Computed values

DFT-r2SCAN predicts that Cs2Na10Pt13Cu10 (space group C2/m) has a γ (most stable face and termination) of 0.02 J m⁻² and an electron work function for the energetically most favorable surface orientation and termination of 1.15 eV.